First-principles data

We ran DFT (r2SCAN) on Mg3Hf2TaN6 (space group C2/m) and found that its distance to the convex hull is 50 meV/atom, its cohesive energy per atom is 6.07 eV per atom, its density of states at the Fermi level is 0.15 per eV per atom, its γ_bare is 4.2 mJ/(mol K²), its density ρ is 8.82 g cm⁻³ and its ΔHf (incl. SOC) is -1.522 eV per atom. We ran PBEsol+DMFT on a (100)-cut slab of Ni5Ge (slab thickness of about 11 Å) and found that its Sommerfeld coefficient γ is 38.436 mJ/(mol K²).